Calculated properties

Crystal, Symmetry, Functional, Result
BaRhAl₉, P6₃/mmc, r²SCAN, nearest neighbours (Rh–Al) 2.53 Å; nearest neighbours (Ba–Al) 3.41 Å
CeHBrCl, P6₃mc, r2SCAN+rVV10, nearest neighbours (Ce–H) 2.31 Å; nearest neighbours (Ce–Cl) 2.90 Å; nearest neighbours (H–Br) 3.02 Å
kieserite (MgSO₄·H₂O), -, r²SCAN, nearest neighbours (H–O) 0.99 Å; nearest neighbours (S–O) 1.47 Å; nearest neighbours (Mg–O) 2.02 Å
TlMnCrI₆, P312, r2SCAN+U+rVV10, nearest neighbours (Cr–I) 2.76 Å; nearest neighbours (Mn–I) 2.89 Å; nearest neighbours (Tl–I) 3.40 Å
C₄H₁₀NO₅P, P-1, r2SCAN+rVV10, nearest neighbours (H–N) 1.03 Å; nearest neighbours (C–H) 1.08 Å; nearest neighbours (C–O) 1.21 Å; nearest neighbours (P–O) 1.47 Å
BaCa₂Mg₂Sn₂, R-3m, r²SCAN, nearest neighbours (Mg–Sn) 2.99 Å; nearest neighbours (Ca–Mg) 3.14 Å; nearest neighbours (Ba–Sn) 3.76 Å
Sc2S, P63/mmc, r²SCAN, nearest neighbours (Sc–S) 2.63 Å
RhNpO₄, I4₁md, r2SCAN+U, nearest neighbours (Rh–O) 2.01 Å; nearest neighbours (Np–O) 2.10 Å
La5PdAu2, Pbam, r²SCAN, nearest neighbours (La–Pd) 2.89 Å; nearest neighbours (La–Au) 3.12 Å
Zn2GeSiN4, I-42m, r²SCAN, nearest neighbours (Si–N) 1.76 Å; nearest neighbours (Ge–N) 1.88 Å; nearest neighbours (Zn–N) 2.01 Å
CaZnIn₄, Cmcm, r²SCAN, nearest neighbours (Zn–In) 2.74 Å; nearest neighbours (In–In) 3.02 Å; nearest neighbours (Ca–In) 3.28 Å
ZrTaAl, Imma, r²SCAN, nearest neighbours (Ta–Ta) 2.66 Å; nearest neighbours (Al–Al) 2.73 Å; nearest neighbours (Zr–Al) 3.13 Å